Within SevenNet-l3i5 (machine-learned potential), In5Ga2P6As in No. 160 is found to have a cell volume (hexagonal axes) of 1061 Å³ and a number of formula units Z of 3.
Within DFT-PBEsol, Li2ClBr in No. 38 is found to have a unit cell volume of 155.8 Å³, a number of atoms in the cell of 8 and a volume per atom of 19.47 Å³.
Within r²SCAN+rVV10, Cs5Na3Br8 in No. 47 is found to have a volume of the unit cell of 602.6 Å³, a number of formula units Z of 1 and a volume per atom of 37.66 Å³.
Within r²SCAN+rVV10, NaMg8Hg22RuSe32 in No. 35 is found to have a cell volume V (Z = 2) of 3589 Å³.